| compound | symmetry | theory | remark | result |
|---|---|---|---|---|
| monoclinic ZrV<sub>6</sub>Mn<sub>2</sub> | #12 | r2SCAN meta-GGA | - | cell volume V (Z = 2) 242.7 Å³ |
| tetragonal HfCoNiSi<sub>2</sub> | #119 | r2SCAN+rVV10 | doubtful | unit cell volume (Z = 2) 132.2 Å³ |
| PNO5 | I-4 | r2SCAN+rVV10 | - | conventional cell volume 740.3 Å³; number of formula units Z 8; volume per atom 13.22 Å³ |
| tetragonal NdZr<sub>3</sub>Ta<sub>2</sub> | #129 | r2SCAN meta-GGA | - | unit-cell volume 279.6 Å³; number of formula units Z 2; volume per atom 23.30 Å³ |
| triclinic InCr(BF<sub>4</sub>)F<sub>2</sub> | #1 | r2SCAN+U | - | conventional cell volume 147.6 Å³; number of atoms in the cell 9 |
| tetragonal Cs<sub>2</sub>MnCl<sub>4</sub>Br<sub>2</sub> | #139 | HSE06 hybrid DFT | - | unit-cell volume (Z = 2) 598.6 Å³; volume per atom 33.26 Å³ |
| GaCl3 | C2/m | r2SCAN meta-GGA | - | conventional cell volume (16 atoms) 496.6 Å³ |
| tetragonal Ga<sub>3</sub>Al<sub>2</sub>As<sub>5</sub> | #119 | r2SCAN meta-GGA | - | cell volume V 456.0 Å³; number of formula units Z 2 |
| monoclinic AlInPAs | #8 | GFN1-xTB (tight binding) | - | conventional cell volume 566.7 Å³; number of formula units Z 6; volume per atom 23.61 Å³ |
| TiMoN2 | P-6 | PW91 | - | volume of the conventional unit cell 127.9 Å³; number of atoms in the cell 12 |
| tetragonal RhPd<sub>4</sub>Al<sub>5</sub> | #123 | r2SCAN meta-GGA | - | unit-cell volume 140.1 Å³; number of formula units Z 1 |
| monoclinic Na<sub>6</sub>Si<sub>2</sub>O<sub>7</sub> | #5 | r2SCAN meta-GGA | - | unit cell volume 438.3 Å³; number of atoms in the cell 30; volume per atom 14.61 Å³ |
| trigonal Re<sub>3</sub>VS<sub>5</sub>Se<sub>3</sub> | #156 | PBE+D3(BJ) | - | conventional cell volume (Z = 1) 208.4 Å³; volume per atom 17.37 Å³ |
| tetragonal Sc<sub>2</sub>Sn | #139 | DFT-LDA | - | cell volume (Z = 2) 128.2 Å³ |
| tetragonal Ca<sub>2</sub>RhPd | #123 | r2SCAN meta-GGA | - | cell volume 81.56 Å³; number of atoms in the cell 4; volume per atom 20.39 Å³ |
| Hf3Ru4Sb | R-3m | r2SCAN meta-GGA | - | unit cell volume (hexagonal axes) 402.5 Å³; number of formula units Z 3 |
| tetragonal Sr<sub>4</sub>IrRu | #123 | BLYP | - | unit cell volume (Z = 1) 192.4 Å³ |
| Si2H2Cl4 | P21/c | rVV10 | - | unit cell volume 356.8 Å³; number of atoms in the cell 16 |
| tetragonal CaAu<sub>8</sub>Zn<sub>4</sub> | #139 | r2SCAN meta-GGA | - | volume of the unit cell 453.7 Å³; number of formula units Z 2 |
| triclinic Ta<sub>10</sub>Nb<sub>3</sub> | #2 | r2SCAN meta-GGA | - | unit cell volume 235.1 Å³; number of atoms in the cell 13 |
| hexagonal HfTi<sub>2</sub>NbN<sub>4</sub> | #187 | vdW-DF-cx | - | conventional cell volume (Z = 1) 81.66 Å³ |
| TiCo2Ni | P4/mmm | MACE-MPA-0 (machine-learned potential) | - | cell volume V 47.04 Å³; number of atoms in the cell 4; volume per atom 11.76 Å³ |
| CuZnSiP5 | I-4 | r2SCAN meta-GGA | - | unit cell volume (Z = 2) 287.0 Å³ |
| monoclinic HfZrSnS<sub>6</sub> | #8 | r2SCAN+D3(BJ) | - | volume of the conventional unit cell 411.7 Å³; number of atoms in the cell 18; volume per atom 22.87 Å³ |
| rhombohedral Ti<sub>4</sub>HfCN<sub>4</sub> | #160 | r2SCAN meta-GGA | - | cell volume (hexagonal axes) 302.8 Å³; number of formula units Z 3 |
| monoclinic Pb<sub>3</sub>Bi(PO<sub>4</sub>)<sub>3</sub> | #9 | DFT (PBEsol) | - | unit cell volume (Z = 4) 1123 Å³ |
| trigonal InAlP<sub>2</sub> | #156 | GFN1-xTB (tight binding) | - | unit cell volume 191.4 Å³; number of formula units Z 2 |
| tetragonal AgHg<sub>2</sub>GaSe<sub>4</sub> | #121 | vdW-DF3-opt1 | - | unit cell volume 430.9 Å³; number of formula units Z 2 |
| PbSi4O9 | C2 | MACE-MPA-0 (machine-learned potential) | - | unit-cell volume 321.1 Å³; number of formula units Z 2 |
| tetragonal InBP<sub>2</sub> | #115 | r2SCAN meta-GGA | - | conventional cell volume (4 atoms) 71.45 Å³; volume per atom 17.86 Å³ |
| orthorhombic Sb<sub>2</sub>TeS<sub>5</sub> | #63 | r2SCAN+rVV10 | - | unit cell volume (32 atoms) 955.8 Å³; volume per atom 29.87 Å³ |
| orthorhombic Ti<sub>15</sub>ReN<sub>8</sub> | #44 | r2SCAN meta-GGA | - | unit cell volume 584.6 Å³; number of atoms in the cell 48 |